First-principles data

formula  functional  remark  result
film of largely disordered Zr₃Cd on Al₂O₃, with 7 O/nm² at the interface  r2SCAN with HSE06 band edges  a learned potential made the glass; doubtful  p-type SBH 4.686 eV
P6₃mc MoN(101̄0) on a P4/nmm BiOF(001) substrate  r2SCAN+rVV10 with HSE06 band edges  this method failed a lab check: a barrier's change between two metals on one substrate  p-type SBH 3.96 eV
film of Au₃Ga on SiO₂  r2SCAN with HSE06 band edges  a learned potential made the glass; doubtful  p-type SBH 4.786 eV
film of crystalline AlTi on Al₂O₃, with 2 O/nm² at the interface  r2SCAN with HSE06 band edges  a learned potential made the glass; doubtful  p-type SBH 4.905 eV
film of crystalline Ta₃WC₄ on HfO₂, with 4.5 O/nm² at the interface  r2SCAN with HSE06 band edges  a learned potential made the glass; doubtful  p-type SBH 2.414 eV
film of crystalline Nb₃Mo on Al₂O₃, with 2 O/nm² at the interface  r2SCAN with HSE06 band edges  a learned potential made the glass; doubtful  p-type SBH 4.444 eV
film of largely disordered HfRu on HfSiO₄, with 4.5 O/nm² at the interface  r2SCAN with HSE06 band edges  a learned potential made the glass; doubtful  p-type SBH 4.512 eV
film of Ta₃Mo on HfO₂  r2SCAN with HSE06 band edges  a learned potential made the glass; doubtful  p-type SBH 4.12 eV
film of largely disordered HfIr on Al₂O₃, with 7 O/nm² at the interface  r2SCAN with HSE06 band edges  a learned potential made the glass; doubtful  p-type SBH 4.441 eV
film of Ni₃Ga on HfO₂  r2SCAN with HSE06 band edges  a learned potential made the glass; doubtful  p-type SBH 3.706 eV
film of crystalline Nb₃Mo on HfO₂, with 7 O/nm² at the interface  r2SCAN with HSE06 band edges  a learned potential made the glass; doubtful  p-type SBH 3.978 eV
Hf₀.₇Si₀.₃O₂/Si(100) insulator-semiconductor interface  r2SCAN with hybrid band edges  a learned potential made the glass; this method failed its lab check  valence band offset (semiconductor relative to the insulator) 4.00 eV; IPE threshold 2.99 eV
Tm₀.₉Y₀.₁O₁.₅/GaN insulator-semiconductor interface  r2SCAN with hybrid band edges  a learned potential made the glass; 4f levels left out  valence band offset (semiconductor relative to the insulator) 1.212 eV
film of PbSi₃ on Al₂O₃  r2SCAN with HSE06 band edges  a learned potential made the glass; doubtful  p-type SBH 4.087 eV
film of crystalline Ni₃Pt on ZrO₂, with 4.5 O/nm² at the interface  r2SCAN with HSE06 band edges  a learned potential made the glass; doubtful  p-type SBH 2.33 eV
film of Zn on HfO₂  r2SCAN with HSE06 band edges  a learned potential made the glass; doubtful  p-type SBH 4.00 eV
crystalline Tc on amorphous HfO2 with 7 O/nm² between them  r2SCAN with HSE06 band edges  a learned potential made the glass; doubtful  p-type SBH 2.975 eV
Al₂Mg₂O₅/GaN insulator-semiconductor interface  r2SCAN with hybrid band edges  a learned potential made the glass  valence band offset (semiconductor relative to the insulator) 1.555 eV
amorphous Sn0.8Ta0.2O2.1 on GaN  r2SCAN with hybrid band edges  a learned potential made the glass  valence band offset (semiconductor relative to the insulator) 1.167 eV
film of crystalline Ta₃Ti on Al₂O₃, with 4.5 O/nm² at the interface  r2SCAN with HSE06 band edges  a learned potential made the glass; doubtful  p-type SBH 4.391 eV
Al₀.₇Ho₀.₃O₁.₅/GaN insulator-semiconductor interface  r2SCAN with hybrid band edges  a learned potential made the glass; 4f levels left out  valence band offset (semiconductor relative to the insulator) 1.21 eV
RhSi/AlGaN₂(0001) Schottky contact  r2SCAN with HSE06 band edges  this method failed its lab check  p-type SBH 2.90 eV
Ti₀.₇Hf₀.₃O₂/GaN insulator-semiconductor interface  r2SCAN with hybrid band edges  a learned potential made the glass  valence band offset (semiconductor relative to the insulator) 0.939 eV
amorphous Nd0.6Si0.4O1.7 on 4H-SiC  r2SCAN with hybrid band edges  a learned potential made the glass; 4f levels left out  valence band offset (semiconductor relative to the insulator) 1.936 eV